Simulation summary

With r2SCAN with HSE06 band edges, we obtain for Ta replacing Zr in orthorhombic-I ZrO$_2$ (space group Pbca) a 0–0 transition energy for hole capture starting from charge state 0 of 4.50 eV, a lattice relaxation energy for hole capture by the 0 charge state of 0.73 eV, a mean phonon energy ħω for hole capture at q = 0 of 78 meV, a lower-bound Huang-Rhys factor for capture of a hole by the defect with charge 0 of 9.4, a classical nonradiative hole-trapping barrier (defect charge 0 before capture) of 4.83 eV and an emission maximum assuming radiative hole capture by a center of charge 0 of 3.77 eV. With r2SCAN+U shifted to the HSE06 gap, we obtain for triclinic Mn$_3$PaO$_6$ (space group P1) a n$_∞$ of 2.21, an optical dielectric constant of 4.88, a n at 589 nm of 2.39, a double refraction at long wavelengths of 0.254, an optical birefringence at 589 nm of 0.423 and an energy at which direct absorption first reaches 1 per micrometre of 2.62 eV. Calculations on orthorhombic CoPt$_3$O$_6$ (space group Cmmm) (at 600 K) with r2SCAN+U yield a median mean free path of heat-carrying phonons of 46 nm, a thermal-conductivity-weighted median phonon group velocity of 2.9 km/s and a median phonon lifetime (heat-carrying modes) of 14 ps. With r²SCAN, we obtain for hexagonal Ti$_3$InC$_2$ (space group P6$_3$/mmc) a PDOS(E$_F$) of titanium 3d orbitals per eV per atom of Ti of 0.45, a PDOS(E$_F$) of indium 5s orbitals per eV per atom of In of 0.033, a PDOS(E$_F$) of indium 5p orbitals per eV per atom of In of 0.15 and a PDOS(E$_F$) of carbon 2p orbitals per eV per atom of C of 0.032. With r²SCAN, we obtain for monoclinic Ca$_2$La$_4$CoNi$_3$ (space group Cm) (+2% biaxial strain in the (001) plane, other dimensions held) a lowest zone-center optical phonon frequency (negative if imaginary) of 39.34 cm^-1. With r²SCAN, we obtain for orthorhombic ScGaAs$_2$ (space group Cmc2$_1$) an atomic volume of 22.0 Å³ per atom. With r2SCAN+U, we obtain for FeAl2O4 (space group P1) a N$_V$ (300 K) of 1.7e+20 cm⁻³, a separation of the two highest valence bands in the VBM spin channel of 0.25 eV and an energy offset to the valence-band maximum of the other spin channel of 0.12 eV. Calculations on MoFeO4F (space group C2/c, #15) with r2SCAN+U yield a separation of the two highest valence bands in the VBM spin channel of 0.00 eV.